BiTlCs<sub>2</sub>Sb<sub>2</sub> (R3m); r2SCAN+rVV10; volume 38.7 Å³ per atom